Computed values

| formula | symmetry | theory | remark | result |
|---|---|---|---|---|
| Al2GeO2 | I4/mmm | BEEF-vdW | - | unit-cell volume 139.2 Å³; number of atoms in the cell 10 |
| calcium-ferrite-type CaGa2O4 | Pnma | SevenNet-0 (machine-learned potential) | - | unit cell volume 299.2 Å³; number of atoms in the cell 28 |
| chalcopyrite ZnSnAs2 | I-42d | r²SCAN | - | volume of the unit cell 404.6 Å³; number of formula units Z 4 |
| Ge3Si2C | I-4m2 | PW91 | - | conventional cell volume (Z = 2) 223.0 Å³; volume per atom 18.58 Å³ |
| Si3Sn | R3m | PET-OMAD-S (machine-learned potential) | - | cell volume (hexagonal axes) 279.2 Å³; number of formula units Z 3 |
| AgCdI6Sc | P312 | r2SCAN+rVV10 | - | unit cell volume 311.1 Å³; number of formula units Z 1 |
| AgCl6K2La | Fm-3m | GGA-PBEsol | - | conventional cell volume (40 atoms) 1239 Å³ |
| tetragonal germanium disulphide | I-42d | LDA | - | unit cell volume (12 atoms) 263.6 Å³ |
| Ag5F8Sc | I-4 | r²SCAN | - | cell volume V (28 atoms) 361.2 Å³ |
| O3Sr2Y | Immm | r²SCAN | - | unit cell volume (Z = 2) 189.0 Å³ |
| LiNaSi | P4/nmm | GGA-PBE | - | volume of the conventional unit cell (Z = 2) 134.8 Å³ |
| KSe2V | C2/c | MACE-MPA-0 (machine-learned potential) | doubtful: it relaxed to a cell whose proportions differ from the given one's by over 8% | unit cell volume 468.8 Å³; number of atoms in the cell 16; volume per atom 29.30 Å³ |
| PbRbSb | P-4m2 | r2SCAN+rVV10 | - | unit cell volume 461.9 Å³; number of atoms in the cell 12 |
| CuHfInPd | F-43m | GGA-PBEsol | - | unit cell volume 263.8 Å³; number of formula units Z 4; volume per atom 16.49 Å³ |
| RuPt2Au | R-3m | r²SCAN | - | cell volume (hexagonal axes, 12 atoms) 185.0 Å³ |
| Al3Ni2Ti | P4/mmm | r²SCAN | - | cell volume V 78.87 Å³; number of atoms in the cell 6; volume per atom 13.15 Å³ |